Calculated properties

1. orthorhombic PTaV2 [Cmcm]: Ziman's formula (on r²SCAN's electron-phonon coupling, with PBEsol's spin-orbit correction) rise of the phonon-limited resistivity with temperature at 300 K 0.390 % per K